CuGaGe2P4 (I-4, #82), temperature: 300; DFT-PBEsol; κ_L along the c axis at 300 K from the phonon BTE with PBEsol: 48.28 W/(m·K)